[r2SCAN] W₄Fe₃ in P6/mmm, no. 191: energy above hull = 162 meV/atom, cohesive energy = 6.39 eV/atom, states at Fermi level = 0.93 per eV per atom, unenhanced Sommerfeld coefficient = 15.26 mJ/(mol K²), density = 15.51 g/cm³, formation energy with spin-orbit coupling = 0.164 eV/atom
[r2SCAN] YTaN₂ in Pnma, no. 62: energy above hull = 26 meV/atom, cohesive energy = 7.05 eV/atom, states at Fermi level = 0.10 per eV per atom, unenhanced Sommerfeld coefficient = 0.96 mJ/(mol K²), density = 9.86 g/cm³, formation energy with spin-orbit coupling = -1.630 eV/atom
[PBEsol+DMFT] MnIr3 in P63/mmc (remark: not the ground state): electronic heat capacity coefficient γ = 20.480 mJ/(mol K²)
[r2SCAN] Zr₄RhIr in I422, no. 97: energy above hull = 18 meV/atom, cohesive energy = 6.55 eV/atom, states at Fermi level = 1.13 per eV per atom, unenhanced Sommerfeld coefficient = 15.96 mJ/(mol K²), density = 9.06 g/cm³, formation energy with spin-orbit coupling = -0.662 eV/atom
[PBEsol+DMFT] cubic BaMoO₃, under uniaxial strain of +0.5% in the [001] direction: electronic heat capacity coefficient γ = 8.330 mJ/(mol K²)
[r2SCAN] HfTi₂Ni₂Pd₂As₄ in Pm, no. 6: energy above hull = 7 meV/atom, cohesive energy = 4.85 eV/atom, states at Fermi level = 0.15 per eV per atom, unenhanced Sommerfeld coefficient = 4.0 mJ/(mol K²), density = 8.52 g/cm³, formation energy with spin-orbit coupling = -0.783 eV/atom
[r2SCAN] Ti4Nb4Sn3 in I4/mmm: energy above hull = 92 meV/atom, cohesive energy = 5.17 eV/atom, states at Fermi level = 0.94 per eV per atom, unenhanced Sommerfeld coefficient = 24.5 mJ/(mol K²), density = 7.53 g/cm³, formation energy with spin-orbit coupling = -0.237 eV/atom
[r2SCAN] Nb₂Te₃ in P2₁/m, no. 11: energy above hull = 32 meV/atom, cohesive energy = 4.46 eV/atom, states at Fermi level = 0.42 per eV per atom, unenhanced Sommerfeld coefficient = 5.00 mJ/(mol K²), density = 7.48 g/cm³, formation energy with spin-orbit coupling = -0.516 eV/atom
[PBEsol+DMFT] Mg2Ni4C in I41/amd, (001) surface, 5.6 Å film: electronic heat capacity coefficient γ = 23.758 mJ/(mol K²)
[r2SCAN+rVV10] melt-quenched amorphous Ge₀.₂₁Se₀.₇₉ (remark: a learned potential made the glass): vibrational entropy at 300 K = 4.98 k_B per atom, zero-point energy = 27.4 meV/atom
[r2SCAN] W₄MoCr in P4/mmm, no. 123: energy above hull = 86 meV/atom, cohesive energy = 6.75 eV/atom, states at Fermi level = 0.50 per eV per atom, unenhanced Sommerfeld coefficient = 7.02 mJ/(mol K²), density = 16.13 g/cm³, formation energy with spin-orbit coupling = 0.089 eV/atom
[r2SCAN] HfMn₄In in F4̄3m, no. 216: energy above hull = 29 meV/atom, cohesive energy = 3.70 eV/atom, states at Fermi level = 0.76 per eV per atom, unenhanced Sommerfeld coefficient = 10.68 mJ/(mol K²), density = 8.84 g/cm³, formation energy with spin-orbit coupling = -0.089 eV/atom